Crystal	Symmetry	Case	Theory	Result
K$_{3}$GeF$_{7}$	P4/mbm	-	r2SCAN shifted to the HSE06 gap	direct absorption onset at α = 1 μm⁻¹ 7.33 eV; computed blueshift of the absorption onset from the bandgap 0.12 eV; direct absorption onset at α = 10 μm⁻¹ 9.80 eV; α at 589 nm (direct transitions only) 0.00 per μm; η$_{max}$ of an ideal 0.5 μm thick solar cell (direct transitions only) 0.0 %
Sr$_{3}$SbP (001) surface	Pnma	outermost layer 2 Sr, subsurface Sr, from the bulk band edges	r2SCAN+rVV10	surface electron affinity (EA) 1.70 eV
Hf$_{2}$Sc$_{5}$CsTe$_{12}$	C2/m	-	r2SCAN+rVV10	area-weighted mean surface energy from the Wulff construction 0.33 J m-2; fraction of the Wulff shape covered by the predominant {hkl} family 51 %; flatness of the Wulff polyhedron 2.25; elongation of the Wulff shape 1.06; sphericity of the Wulff shape 0.80; formation energy of a 5-nanometer particle -1.198 eV atom⁻¹
LiLaHf2N4	Cmcm	-	r2SCAN shifted to the HSE06 gap	long-wavelength limit of the optical refractive index n$_{∞}$ 2.86; clamped-ion dielectric permittivity ε(∞) 8.17; real part of the complex refractive index at 589 nm 3.28; double refraction at long wavelengths 0.213; birefringence at 589 nm 0.810; direct absorption onset at α = 1 μm⁻¹ 1.65 eV
CdCu$_{2}$GeTe$_{2}$Se$_{2}$	Fmm2	fluorine-for-tellurium substitution, Δμ at the growth limit of lowest defect ΔH$_{f}$	r2SCAN+rVV10 with HSE06 band edges	energy of formation for net charge +1 with the electron chemical potential at the VBM 1.15 eV; energy of formation for net charge -1 with the electron chemical potential at the VBM 1.74 eV
LaGaAl2	Cmcm	-	r²SCAN	volume per atom 22.1 Å³/atom
Fe$_{2}$O$_{3}$	Cmc2$_{1}$	-	derived from the RPA on the spins' coupling (on r2SCAN+U's orbitals)	E$_{FM}$ − E$_{AFM}$ for the lowest antiparallel configuration (RPA) 348 meV per magnetic atom
Mn$_{8}$CrSc$_{3}$	P1	-	r²SCAN	ρ × λ (worst axis) 67.2 ×10⁻¹⁶ Ω m²